Simulation summary

r2SCAN+rVV10 run on amorphous Sn62Zn38 oxide (remark: a learned potential made the glass) finished: density = 6.298 g/cm³, Young's modulus of elasticity = 108.836 GPa, average cation coordination = 5.358, mean nearest-neighbour bond distance = 2.048 angstrom, E_form = -1.700 eV per atom
HSE06 + spin-orbit coupling run on SrCuSbOSe2 (space group No. 11) finished: undoped conductivity σ divided by scattering time τ at 900 K = 0.00032 ×10¹⁸ per Ω m s
r2SCAN run on YBO2Se (space group No. 36), interchange of one B atom and one Y atom, charge: 0 (remark: ends as another defect, in which an exchanged atom lies far from the site that it was given) finished: antisite pair formation energy (nearby sites) = 4.64 eV
r2SCAN+rVV10 run on TlRuOCl4 (space group No. 12) finished: maximum sphere-projected spin moment = 0.71 μB
Boltzmann equation in r2SCAN+U run on ZrVO4 (space group P2/c) (remark: without scattering by spins) finished: ratio of maximum to minimum directional lattice thermal conductivity at 600 K from the Boltzmann transport equation with r2SCAN+U = 1.61, minimum over directions of the lattice thermal conductivity κl at 600 K from Boltzmann transport using r2SCAN with a Hubbard U correction = 3.41 W m⁻¹ K⁻¹, r2SCAN+U direction-averaged lattice thermal conductivity κL at 600 K = 4.57 W m⁻¹ K⁻¹
HSE06 run on TlFeCl4 (space group No. 11) finished: calculated Eg^dir = 3.11 eV, calculated Eg (with SOC) = 3.04 eV
r2SCAN+rVV10 run on HgCd2Te2Se (space group No. 36), at 300 K finished: third-order force as a percentage of the second-order force for classical thermal displacements = 25, % of heat-carrying phonon scattering from 4ph processes = 33, wave-like tunneling share of κL in percent = 15
r2SCAN with HSE06's shift run on amorphous SiMgON (36.5 at.% Si, 6.4 at.% Mg, 12 at.% O and 45 at.% N) (remark: a learned potential made the glass) finished: calculated Tauc band gap = 4.964 eV, real part of the refractive index at 633 nm = 1.928
r2SCAN+rVV10 run on V2MoO8 (space group No. 35) finished: energy above the hull (EAH) = 48 meV atom⁻¹, cohesive energy (E_coh) = 5.82 eV per atom, density = 3.82 g/cm³
r2SCAN run on As3P (space group No. 25) finished: As 4s projected DOS at the Fermi level (states/eV per As atom) = 0.012, As 4p projected DOS at the Fermi level (states/eV per As atom) = 0.050, P 3p projected DOS at the Fermi level (states/eV per P atom) = 0.045
r2SCAN run on BaAg2Ge2 (space group I4/mmm) finished: Ba 5d projected DOS at the Fermi level (states/eV per Ba atom) = 0.34, Ag 4d projected DOS at the Fermi level (states/eV per Ag atom) = 0.074, Ge 4s projected DOS at the Fermi level (states/eV per Ge atom) = 0.038, Ge 4p projected DOS at the Fermi level (states/eV per Ge atom) = 0.51
HSE06 run on orthorhombic LuAlO3 finished: calculated Eg^dir = 7.72 eV, calculated Eg (with SOC) = 7.68 eV
HSE06 run on beta-Si3N4 (space group No. 176), vacancy–C defect pair (V_{N}–C_{Si}) (remark: C_Si–v_N can rearrange into a lower defect; shallow levels aren't counted) finished: maximum stable charge = 3 e
r2SCAN+rVV10 run on Ge5F12 (space group P21/c) finished: average QTAIM atomic volume of Ge = 15.0 Å³, average QTAIM atomic volume of F = 13.9 Å³
r2SCAN+rVV10 run on C2H10F7N2Ta (space group No. 15) finished: stiffness coefficient c46 = 2.0 GPa
HSE06 run on DyAl3(BO3)4 (space group No. 155), valence-band holes (remark: The holes are so heavy that they may hop rather than move in bands, which the calculation assumes) finished: Seebeck coefficient α for a doping density of 1e+18/cm³ at 300 K = 829 uV/K, Seebeck coefficient α for a doping density of 1e+19/cm³ at 300 K = 631 uV/K, Seebeck coefficient α for a doping density of 1e+20/cm³ at 300 K = 432 uV/K, Seebeck coefficient α for a doping density of 1e+21/cm³ at 300 K = 232 uV/K